First-principles data

At the r²SCAN+U+rVV10 level, LiMn5Br12 in C2/m shows a field gradient Vzz (Li) of -0.03 ×10²¹ V/m². At the r²SCAN+rVV10 with HSE06 band edges level, C on Bi's site in Ca4Bi2O in I4/mmm shows a transition level above valence band (0/-1) of 0.01 eV and a transition level below conduction band (0/-1) of 1.42 eV. At the r2SCAN level, PdCu2Se4 in Imma shows a formation energy of -0.21 eV/atom. According to r2SCAN, InMgLa3 in Cmcm has a net magnetic moment of 0.00 μB/atom. At the r²SCAN+rVV10 and r²SCAN level, Sn3BaS4 in Pm shows an elastic constant (C11) of 49.0 GPa, an elastic constant (C12) of 36.7 GPa, an elastic constant (C13) of 21.2 GPa, an elastic constant (C22) of 75.3 GPa, an elastic constant (C23) of 23.6 GPa and an elastic constant (C33) of 77.9 GPa. At the r2SCAN level, Lu(OH)Se in P21/m shows a volume of 15.8 Å³/atom. According to r²SCAN+U, CaMnTeO6 in P312 (at 600 K) has a median speed (heat carriers along the worst direction) of 1.8 km/s and a median lifetime (heat carriers along the worst direction) of 6.0 ps. At the r2SCAN level, Mg3Sr2Ba in P4/mmm shows a volume of 38.5 Å³/atom. At the r²SCAN+U level, FeMnCaF6 in P42nm shows an energy above hull of 36 meV/atom and a density of 3.57 g/cm³. According to r2SCAN, YCe2LaP4 in P2/m has a nearest neighbours (Y–P) of 2.91 Å, a nearest neighbours (Ce–P) of 2.92 Å and a nearest neighbours (La–P) of 2.98 Å. At the r²SCAN+rVV10 level, CdGd2Se4 in Fd-3m shows a Neel temperature of 0.74 K, a mean field temperature of 4.5 K, a Curie Weiss temperature of -14 K and a magnon bandwidth of 0.62 meV. According to r2SCAN, C_{O}–Al_{Zr} in baddeleyite (ZrO2) (remark: the host may rearrange around Al_Zr–C_O(+5); Al_Zr–C_O(+5) may not be converged) has a transition level above valence band (+5/+3) of 1.43 eV. According to r²SCAN+rVV10, Al2SrTe4 in P4/nbm has a mean electron effective mass of 0.30 m_e. At the r²SCAN+rVV10 with HSE06 band edges level, the hexagonal MoS2(0001)/WS2(0001) heterojunction, coincidence cell 2 shows a valence offset (film less substrate) of -0.241 eV and a conduction offset (film less substrate) of -0.299 eV. According to r2SCAN, Mn3Sr2Sb2O2 in I4/mmm (evaluated at temperature T = 600 K) has a median free path (heat carriers) of 7.0 nm, a median speed (heat carriers) of 2.2 km/s and a median lifetime (heat carriers) of 3.7 ps. According to r2SCAN, Sr2Pd2Sn in Fdd2 has a resistivity times mean free path along worst axis of 275 ×10⁻¹⁶ Ω m². According to r²SCAN+U shifted to the HSE06 gap, V2O2F3 in Cc has a refractive index at long wavelengths of 2.22, an electronic permittivity of 4.93, a refractive index at 589 nm of 3.15, a birefringence at long wavelengths of 0.688, a birefringence at 589 nm of 1.997 and an onset of direct absorption at 1 per μm of 2.12 eV. According to r2SCAN, Ta2HfC2 in Immm has an elastic constant (C11) of 454 GPa, an elastic constant (C12) of 96.8 GPa, an elastic constant (C13) of 124 GPa, an elastic constant (C22) of 618 GPa, an elastic constant (C23) of 119 GPa and an elastic constant (C33) of 351 GPa. According to r²SCAN+rVV10, C8H14N2O5 in Cc has an electrons per atom (filled shells, N 2p) of 3.9 and a band centre from the valence band top (filled shells, N 2p) of -5.12 eV. At the PBEsol level, the (1 0 0) facet of Zn2Co5Fe in I4/mmm (7.9 Å thick film) shows a mean distance to the nearest neighbour of 2.360 Å, a distance between the film's outermost nuclei of 6.284 Å and a shortest distance between two atoms of 2.294 Å. At the r²SCAN + SOC level, TiCu4Se4 in I-42m (remark: The undoped crystal's own electrons and holes change the coefficient by 10 μV/K or more up to 10¹⁸ per cm³ at 900 K, and the second set's often at heavier doping and lower temperature too. Those values hang on the gap, and on giving electrons and holes the same relaxation time. r2SCAN usually makes a gap too narrow. HSE06 gives these bands a gap of 2.05 eV) shows a undoped Seebeck coefficient (900 K) of 26 μV/K. According to r²SCAN-L, a neutral F vacancy (next to 1 Ag) in SrAg2BiF8 in P-1 (36-atom cell) has a density of states within about 0.4 eV of the Fermi level of 0.529 states/eV per atom. According to r²SCAN with HSE06 band edges, a C_{N} center in Sr3BN3 in P4/mmm (2g site at (0, 0, 0.34), under growth conditions most favorable to the defect) has a formation energy with Fermi level in mid gap of 1.40 eV. At the r2SCAN level, DySe2 in P4/nmm shows an absorption of a small sphere in water (400 to 700 nm) of 24 μm²/μm³ and an absorption of a small sphere in water (700 to 1350 nm) of 4.4 μm²/μm³. According to HSE06, a neutral Te_{Se} center (site 3 of 3) in Zn4Mg2Se3Te3 in Cm (cell size N_atoms = 36) has a computed widest gap near the Fermi level of 2.237 eV and a computed gap between filled and empty levels of 2.237 eV. At the rev-vdW-DF2 level, ordered Cd0.625Hg0.375O in P1 (remark: doubtful) shows a hole mass (harmonic mean over directions) of 1.070 m_e. At the r2SCAN level, In3Pt2Ti2Sc in Amm2 shows an electrons per atom (filled shells, Sc 3d) of 1.9, a band centre from the Fermi level (filled shells, Sc 3d) of -2.57 eV, an electrons per atom (filled shells, Ti 3d) of 2.8, a band centre from the Fermi level (filled shells, Ti 3d) of -2.16 eV, an electrons per atom (filled shells, Pt 5d) of 8.9 and a band centre from the Fermi level (filled shells, Pt 5d) of -4.17 eV. At the HSE06 level, ordered In0.5Al0.5P0.25As0.75 in R3m (sheared by +2.25% between the [1-100] and [11-20] axes) shows a lowest optical phonon at the zone centre (negative if imaginary) of 46.01 cm⁻¹. According to r2SCAN, Ga4Mn in Im-3m (evaluated at temperature T = 600 K) has a median free path (heat carriers) of 10 nm, a median speed (heat carriers) of 2.5 km/s and a median lifetime (heat carriers) of 4.9 ps. According to PBEsol+SOC, rhombohedral FeLaO3 in R-3c has a net magnetic moment of 0.73 μB/atom. Experimentally, FeLaO3 (orthorhombic perovskite, Pnma) has a saturation moment per atom of 0.0088 μB (single crystal, in a saturating field, weak ferromagnetic moment of canted antiferromagnet). According to r2SCAN, Bi2Ca2SrBaO in I4mm has a volume of 30.3 Å³/atom. According to r²SCAN+rVV10 with HSE06 band edges, interstitial K in KLaTe2 in R-3m has a transition level above valence band (+1/0) of 2.14 eV and a transition level below conduction band (+1/0) of 0.06 eV.